First-principles data

PBE gives an ultrathin sheet of BiAsSe2Te (biaxial strain ε∥ = +1%) an E_strain of 1.317 meV per atom and a mean in-plane stress (σxx + σyy)/2 (negative in compression) of 0.825 N/m.
r2SCAN+U gives Ba4Mn2Nb2O11 (C2/m) a calculated band-gap energy of 1.15 eV.